Computed values

crystal  space group  method  remark  result
PtCu  P-6m2, no. 187  r2SCAN  -  total magnetic moment per formula unit 0.00 μB
Y6IrTe2  P-62m, no. 189  r2SCAN+rVV10  -  net moment 0.70 μB/formula unit
FeCl3  R-3c  r2SCAN+rVV10  -  magnetic moment 0.00 μB per formula unit
Co3Ni  P63/mmc, no. 194  PBE  -  magnetic moment 5.59 μB/formula unit
CsCl-type MnHg  Pm-3m  AM05+SOC  -  magnetic moment 0.00 μB/formula unit
CsClF2  Ibam  r2SCAN  -  total magnetic moment 0.00 μB/formula unit
Cd3FeCu2O6  C2/m, no. 12  HSE12s  another spin order may be lower  magnetic moment 6.0 μB/formula unit
Ni14Pd2B  I4/mmm, no. 139  r2SCAN  the magnetic order is undecided  total magnetic moment per formula unit 8.98 μB
Sr3Cr2O6  I4/mmm, no. 139  BEEF-vdW  other calculations of this phase find no net moment  total magnetic moment 6.00 μB per formula unit
Rb4LiPu3O12  I4/m, no. 87  r2SCAN+U  -  magnetic moment 3.0 μB per formula unit
K2LiTi4Si8O24  P-1, no. 2  r2SCAN  -  magnetic moment 0.00 μB/formula unit
GdRh  Pm-3m, no. 221  PBE0  -  magnetic moment 6.9 μB/formula unit
CeFeI6  P-31m, no. 162  r2SCAN+U+rVV10  -  net moment per formula unit 0.00 μB
Sn2O(SeO3)  C2/m  r2SCAN+rVV10  -  magnetic moment per formula unit 0.00 μB
Nd2Cr9O10  P-42m, no. 111  r2SCAN  4f moments left out; the magnetic order is undecided  magnetic moment 4.00 μB per formula unit
Sc3Mn2Ge3  P63/mcm, no. 193  r2SCAN  -  magnetic moment 0.00 μB/formula unit
KF3  R-3m, no. 166  r2SCAN+rVV10  -  magnetic moment 0.00 μB/formula unit
GdPuO4  I41/amd, no. 141  r2SCAN  -  net magnetic moment 10.00 μB per formula unit
thortveitite-type Mn2As2O7  -  PBEsol  not the ground state  total spin moment 10.00 μB/formula unit
CsAlMo2O8  P-3m1, no. 164  r2SCAN+rVV10  -  magnetic moment 0.00 μB per formula unit
SrNiPt3S5O3  Cm, no. 8  HISS  another spin order may be lower  total magnetic moment 2.00 μB per formula unit
MgIn6As4Se4  F-43m, no. 216  r2SCAN+rVV10  -  total spin moment per formula unit 0.00 μB
HfCoGe  P-62m, no. 189  PBEsol  -  total magnetic moment 0.22 μB per formula unit
Pb2CdW6S14Cl14  R-3  HSE06+D3  -  net moment per formula unit 0.00 μB